Computed values

| Formula | Symmetry | Theory | Largest atomic magnetic moment [μB] | μ_0M_s [T] | Magnitude of the spin polarization at the Fermi level [%] | Energy gain of the FM state over the most stable alternative spin configuration [meV per magnetic atom] |
|---|---|---|---|---|---|---|
| Ir2EuSi2 | I4/mmm | DFT (PBE) | 6.62 | 0.92 | 45 | 2 |